First-principles data

When K3NbTe4 (I-43m) is calculated with r²SCAN+rVV10 shifted to the HSE06 gap, the refractive index extrapolated to infinite wavelength is 2.54, the optical dielectric constant is 6.43, the index of refraction at 589 nm is 3.04, the lowest photon energy with direct absorption coefficient α_dir ≥ 1 μm⁻¹ is 1.58 eV, the calculated excess of the optical onset over the energy gap is 0.01 eV and the lowest photon energy with direct absorption coefficient α_dir ≥ 10 μm⁻¹ is 2.03 eV.
When CaK2I4 (C2/m) is calculated with DFT (r2SCAN), the shear modulus (VRH average) is 7.26 GPa, the VRH Young's modulus is 18.19 GPa, the νH is 0.253, the polycrystalline longitudinal elastic wave velocity vl is 2.508 km/s and the transverse sound velocity vt of the polycrystalline aggregate is 1.442 km/s.
When SrAg2As2 (I4/mmm) is calculated with DFT (r2SCAN), the dNN(As–As) is 2.58 Å, the closest Ag–As contact distance is 2.72 Å and the closest Sr–As contact distance is 3.36 Å.
When Y2Pt2In (P4/mbm) is calculated with PBEsol + SOC, the ρ(300 K) is 47 micro-ohm cm.
When P(Si) in Cu2MgSiTeSe3 (Cm) is calculated with r²SCAN with HSE06 band edges, the FWHM at 300 K of the luminescence from hole capture by a centre of charge 0 is 0.23 eV.
When Na4Ga3Si3O12Cl (P-43n) (at 600 K) is calculated with DFT (r2SCAN), the median mean free path of heat-carrying phonons is 33 nm, the median velocity of the phonons responsible for heat conduction is 2.7 km/s and the median lifetime of the phonons responsible for heat conduction is 9.6 ps.
We ran DFT (r2SCAN) on Mg2Ag4Ga (P1) and found that its ħω_p is 5.83 eV, its Fermi velocity vF (rms) is 9.41 ×10⁵ m/s, its bulk resistivity × electron mean free path is 14.5 ×10⁻¹⁶ Ω m², its plasma frequency along the direction where it is lowest is 5.43 eV, its maximum plasma frequency is 6.27 eV and its resistivity scaling figure of merit ρλ for the best axis is 12.9 ×10⁻¹⁶ Ω m².
We ran r²SCAN+U on Cs2NaTiF6 (C2/m) and found that its calculated Eg is 2.0 eV.